First-principles data

Task: estimate the r²SCAN+rVV10 result for (H3O)Nd(SO4)2 (space group P21/c).
Answer: vibrational free energy F_vib at T = 50 K 135 meV per atom, vibrational free energy F_vib at T = 100 K 134 meV per atom, vibrational free energy F_vib at T = 200 K 126 meV per atom, vibrational free energy F_vib at T = 298 K 113 meV per atom, vibrational free energy F_vib at T = 600 K 45 meV per atom and vibrational free energy F_vib at T = 1000 K -92 meV per atom

Task: estimate the r2SCAN result for TlNdMo2O8 (space group P4/nnc).
Answer: vibrational free energy F_vib at T = 50 K 64 meV per atom, vibrational free energy F_vib at T = 100 K 60 meV per atom, vibrational free energy F_vib at T = 200 K 45 meV per atom, vibrational free energy F_vib at T = 298 K 23 meV per atom, vibrational free energy F_vib at T = 600 K -83 meV per atom and vibrational free energy F_vib at T = 1000 K -278 meV per atom

Task: estimate the r²SCAN+U result for Ba2Fe3O8 (space group P-1).
Answer: vibrational free energy F_vib at T = 50 K 61 meV per atom, vibrational free energy F_vib at T = 100 K 59 meV per atom, vibrational free energy F_vib at T = 200 K 48 meV per atom, vibrational free energy F_vib at T = 298 K 29 meV per atom, vibrational free energy F_vib at T = 600 K -65 meV per atom and vibrational free energy F_vib at T = 1000 K -246 meV per atom

Q: What does r2SCAN give for La3SbO3 (space group C2/m)?
A: The vibrational free energy F_vib at T = 50 K is 37 meV per atom, the vibrational free energy F_vib at T = 100 K is 33 meV per atom, the vibrational free energy F_vib at T = 200 K is 15 meV per atom, the vibrational free energy F_vib at T = 298 K is -13 meV per atom, the vibrational free energy F_vib at T = 600 K is -140 meV per atom and the vibrational free energy F_vib at T = 1000 K is -368 meV per atom.

Task: estimate the r2SCAN result for NaCu2O2 (space group Pnma).
Answer: vibrational free energy F_vib at T = 50 K 54 meV per atom, vibrational free energy F_vib at T = 100 K 52 meV per atom, vibrational free energy F_vib at T = 200 K 40 meV per atom, vibrational free energy F_vib at T = 298 K 20 meV per atom, vibrational free energy F_vib at T = 600 K -80 meV per atom and vibrational free energy F_vib at T = 1000 K -270 meV per atom

Q: What does r²SCAN+rVV10 give for ordered AuTe0.5S0.5 (space group Cm)?
A: The vibrational free energy F_vib at T = 50 K is 25 meV per atom, the vibrational free energy F_vib at T = 100 K is 17 meV per atom, the vibrational free energy F_vib at T = 200 K is -10 meV per atom, the vibrational free energy F_vib at T = 298 K is -49 meV per atom, the vibrational free energy F_vib at T = 600 K is -210 meV per atom and the vibrational free energy F_vib at T = 1000 K is -484 meV per atom.

Q: What does r²SCAN+U give for α-cobalt(II) metavanadate (space group C2/m)?
A: The vibrational free energy F_vib at T = 50 K is 75 meV per atom, the vibrational free energy F_vib at T = 100 K is 73 meV per atom, the vibrational free energy F_vib at T = 200 K is 65 meV per atom, the vibrational free energy F_vib at T = 298 K is 50 meV per atom, the vibrational free energy F_vib at T = 600 K is -31 meV per atom and the vibrational free energy F_vib at T = 1000 K is -192 meV per atom.

Q: What does r2SCAN give for NdRh3B (space group Pm-3m)?
A: The vibrational free energy F_vib at T = 50 K is 40 meV per atom, the vibrational free energy F_vib at T = 100 K is 36 meV per atom, the vibrational free energy F_vib at T = 200 K is 19 meV per atom, the vibrational free energy F_vib at T = 298 K is -9 meV per atom, the vibrational free energy F_vib at T = 600 K is -134 meV per atom and the vibrational free energy F_vib at T = 1000 K is -359 meV per atom.

Q: What does r2SCAN give for LaZrF7 (space group P21)?
A: The vibrational free energy F_vib at T = 50 K is 45 meV per atom, the vibrational free energy F_vib at T = 100 K is 41 meV per atom, the vibrational free energy F_vib at T = 200 K is 25 meV per atom, the vibrational free energy F_vib at T = 298 K is 0.0 meV per atom, the vibrational free energy F_vib at T = 600 K is -117 meV per atom and the vibrational free energy F_vib at T = 1000 K is -331 meV per atom.

Q: What does r2SCAN give for MnGaCr4S8 (space group F-43m)?
A: The vibrational free energy F_vib at T = 50 K is 44 meV per atom, the vibrational free energy F_vib at T = 100 K is 42 meV per atom, the vibrational free energy F_vib at T = 200 K is 30 meV per atom, the vibrational free energy F_vib at T = 298 K is 9 meV per atom, the vibrational free energy F_vib at T = 600 K is -98 meV per atom and the vibrational free energy F_vib at T = 1000 K is -297 meV per atom.

Task: estimate the r²SCAN+rVV10 result for TmOI (thulium oxide iodide) (space group P4/nmm).
Answer: vibrational free energy F_vib at T = 50 K 41 meV per atom, vibrational free energy F_vib at T = 100 K 36 meV per atom, vibrational free energy F_vib at T = 200 K 16 meV per atom, vibrational free energy F_vib at T = 298 K -14 meV per atom, vibrational free energy F_vib at T = 600 K -145 meV per atom and vibrational free energy F_vib at T = 1000 K -377 meV per atom

Task: estimate the r²SCAN+U+rVV10 result for Ni(H2PO4)2·2H2O (space group P21/c).
Answer: vibrational free energy F_vib at T = 50 K 174 meV per atom, vibrational free energy F_vib at T = 100 K 173 meV per atom, vibrational free energy F_vib at T = 200 K 167 meV per atom, vibrational free energy F_vib at T = 298 K 157 meV per atom, vibrational free energy F_vib at T = 600 K 102 meV per atom and vibrational free energy F_vib at T = 1000 K -12 meV per atom